{"formula": "NaFeAlH6", "sg": "P312", "case": "+1.5% biaxial strain in the (0001) plane", "xc": "GGA-PBEsol", "atomic volume [Å3/atom]": 9.1}
{"formula": "orthorhombic Sr3Ni2In3", "sg": "Cmcm", "xc": "r²SCAN", "ΔE_f [eV atom⁻¹]": -0.33}
{"formula": "monoclinic Sr2Bi2O5", "sg": "P2_1/m", "case": "600 K", "xc": "r²SCAN", "single-grain lattice thermal conductivity κ_l (a axis, 100 nm grain) [W/mK]": 0.97, "intragranular κ_lat along the b axis (grain size 100 nm) [W/mK]": 1.5, "lattice contribution to the thermal conductivity along c within one grain of size 100 nm [W/mK]": 1.6}
{"formula": "half-Heusler ThRhSb", "case": "holes", "xc": "r²SCAN + spin-orbit coupling", "remark": "The undoped crystal's own electrons and holes change the coefficient by 10 μV/K or more up to 10¹⁹ per cm³ at 900 K, and the second set's often at heavier doping and lower temperature too. Those values hang on the gap, and on giving electrons and holes the same relaxation time. HSE06 gives these bands a gap of 1.15 eV", "S at carrier concentration 1e+18 cm⁻³ and T = 900 K [μV/K]": 169, "S at carrier concentration 1e+19 cm⁻³ and T = 900 K [μV/K]": 555, "S at carrier concentration 1e+20 cm⁻³ and T = 900 K [μV/K]": 391, "S at carrier concentration 1e+21 cm⁻³ and T = 900 K [μV/K]": 212}
{"formula": "Ag0.508Cu0.492", "sg": "Fm-3m", "case": "random mixed crystal", "xc": "r²SCAN", "atomic volume [Å3/atom]": 14.5}
{"formula": "tetragonal MgCdGe2P4", "sg": "I-4", "xc": "HISS", "calculated smallest direct gap [eV]": 2.428}
{"formula": "monoclinic FeCr2Te4", "sg": "C2/m", "xc": "r²SCAN", "net magnetic moment μ [Bohr magnetons per atom]": 1.40}
{"formula": "tetragonal Zr2FeRh", "sg": "P4/mmm", "xc": "r²SCAN", "atomic volume [Å3/atom]": 17.1}
{"formula": "C13H9N2O3ReS", "sg": "P-1", "xc": "r²SCAN+rVV10 shifted to the HSE06 gap", "calculated offset of the absorption onset above the band gap [eV]": 0.06, "lowest photon energy with direct absorption coefficient α_dir ≥ 10 μm⁻¹ [eV]": 3.43, "optical absorption coefficient for vertical transitions at a wavelength of 589 nm [per μm]": 0.00, "ideal solar conversion efficiency of a 0.5 micron thick PV cell without phonon-assisted absorption [%]": 6.2}
{"formula": "Ag4CdGe2S7", "sg": "Cc", "case": "Br substituting for S (site 6 of 7), 1 in 14", "xc": "HSE", "calculated largest energy gap near the Fermi level [eV]": 0.776, "calculated occupied-unoccupied gap [eV]": 0.776, "net μ_spin per cell [μB]": 1, "maximum local spin moment [μB]": 0.220}
{"formula": "P63mc CdSe(10-10) on C2/c Y2SiO5(10-1)", "xc": "r²SCAN+rVV10 with HSE06 band edges", "barrier height for holes going from the film to the substrate [eV]": 2.41, "barrier height for electrons going from the substrate to the film [eV]": -2.69}
{"formula": "orthorhombic CaAgSn3", "sg": "Cmmm", "xc": "r²SCAN", "electric field gradient (EFG) V_zz at calcium nuclei [×10²¹ V/m²]": -0.63, "quadrupole asymmetry parameter for calcium": 0.33, "Ca NQCC (absolute value) [MHz]": 0.622, "highest ν_NQR(Ca) [MHz]": 0.132, "electric field gradient (EFG) V_zz at silver nuclei [×10²¹ V/m²]": -3.68, "quadrupole asymmetry parameter for silver": 0.44}
{"formula": "orthorhombic K2PbO3", "sg": "Cmc2_1", "xc": "r²SCAN", "K root mean square displacement (1D RMSD) at 298 K [Å]": 0.136, "Pb root mean square displacement (1D RMSD) at 298 K [Å]": 0.098, "O root mean square displacement (1D RMSD) at 298 K [Å]": 0.131}
{"formula": "monoclinic Cu2PuBr6", "sg": "P2_1/c", "xc": "r²SCAN+U+rVV10", "occupied Br 4p band center relative to the valence band maximum [eV]": -2.42}
{"formula": "Mg2Pt5B", "sg": "I4mm", "xc": "PBEsol + spin-orbit coupling", "ρ(300 K) [micro-ohm cm]": 17.0}
{"formula": "delafossite SmCuO2", "xc": "r²SCAN", "highest LO frequency of the IR-active modes [cm⁻¹]": 714}
{"formula": "CdICl", "sg": "P21/m", "xc": "r²SCAN+rVV10 shifted to the HSE06 gap", "n(0)": 2.04, "high-frequency relative permittivity": 4.15, "real part of the complex refractive index at 589 nm": 2.11, "long-wavelength Δn": 0.040, "589 nm birefringence": 0.053, "Abbe coefficient": 20}
{"formula": "Cu2HgSiTe2S2", "sg": "C2", "case": "Li on Hg's site", "xc": "HSE", "(0/-1) thermodynamic transition level above the valence band edge [eV]": 0.02, "(0/-1) thermodynamic transition level below the conduction band edge [eV]": 0.99}
{"formula": "tetragonal AgInS2(110)/tetragonal AlInAs2(112) [zincblende (110)], coincidence cell 2", "xc": "HSE", "remark": "not checked against measurements", "barrier height for holes going from the film to the substrate [eV]": -0.82, "barrier height for electrons going from the substrate to the film [eV]": -0.78}
{"formula": "cubic Cu7Ag", "sg": "Fm-3m", "case": "300 K", "xc": "r²SCAN", "frequency ω at which the normalized cumulative κ_L reaches 50% [cm⁻¹]": 88, "frequency ω at which the normalized cumulative κ_L reaches 90% [cm⁻¹]": 160}
{"formula": "tetragonal ZrTiBi", "sg": "I4/mmm", "case": "(110)-oriented surface, ZrBi-terminated, with Ti beneath", "xc": "r²SCAN", "work function Φ [eV]": 3.67}
{"formula": "tetragonal AgHg2AlSe4", "sg": "I-42m", "case": "Ag 3d XPS peak, reference: silver, in space group 225", "xc": "r²SCAN", "electron binding energy with the valence band edge E_v taken as zero [eV]": 367.20, "core-electron binding energy shift (ΔCEBE) [eV]": -1.10, "initial-state contribution to the binding energy shift [eV]": -1.96, "final-state part of the XPS binding energy shift [eV]": 0.86}
{"formula": "tetragonal Hf2GaBi3", "sg": "P-4m2", "case": "at 3 GPa", "xc": "GGA-PBEsol", "lowest zone-center optical phonon frequency (negative if imaginary) [cm⁻¹]": 63.14}
{"formula": "CsNdTa2O7", "sg": "P4/mmm", "measured": "CsNdTa2O7 (phase not stated): band gap 4.4 eV (powder)", "xc": "HSE", "remark": "4f levels left out", "calculated VBM–CBM gap [eV]": 3.65}
{"formula": "rhombohedral CuAl4", "sg": "R-3m", "xc": "r²SCAN", "lowest zone-center optical phonon frequency (negative if imaginary) [cm⁻¹]": 95.16}
{"formula": "tetragonal Mo2N(001) covered by hexagonal Mg(10-11)", "xc": "r²SCAN+rVV10", "ideal work of separation [J m-2]": 2.54, "minimum distance across the interface d_min [Å]": 2.14, "V_CPD [eV]": 0.120}
{"formula": "trigonal WFeP8", "sg": "P-31c", "xc": "r²SCAN", "opaque-surface solar absorptance α_sol [%]": 53, "daylight transmission at 10 nm thickness [%]": 24, "spectral extent of optical hyperbolicity [eV]": 0.00, "mean imaginary part of the interband dielectric function from 800 to 2500 nm": 13}
{"formula": "tetragonal La3ScIn12", "sg": "P4/mmm", "xc": "r²SCAN", "electric field gradient (EFG) V_zz at scandium nuclei [×10²¹ V/m²]": -1.43, "quadrupole asymmetry parameter for scandium": 0.00, "Sc NQCC (absolute value) [MHz]": 7.60, "highest ν_NQR(Sc) [MHz]": 1.63}
{"formula": "monoclinic Cu5PtCl12", "sg": "C2/m", "xc": "r²SCAN+U+rVV10", "net magnetic moment μ [Bohr magnetons per atom]": 0.17}
{"formula": "Sn2Ge3C", "sg": "P3m1", "xc": "GGA-PBEsol", "incompressibility [GPa]": 69}
{"formula": "tetragonal Co2NiPd", "sg": "P4/nmm", "xc": "r²SCAN", "imaginary part of the interband dielectric function at 0.5 eV": 92, "imaginary part of the interband dielectric function at 0.75 eV": 63, "imaginary part of the interband dielectric function at 1 eV": 46, "imaginary part of the interband dielectric function at 1.25 eV": 31, "imaginary part of the interband dielectric function at 1.5 eV": 29, "imaginary part of the interband dielectric function at 2 eV": 21}
{"formula": "orthorhombic ZnFeO2", "sg": "Fdd2", "xc": "r²SCAN+U", "highest magnetic moment on any atom [μB]": 3.29, "magnetisation μ_0M [T]": 0.00, "energy of the lowest non-ferromagnetic order relative to the ferromagnetic state [meV per magnetic atom]": -69}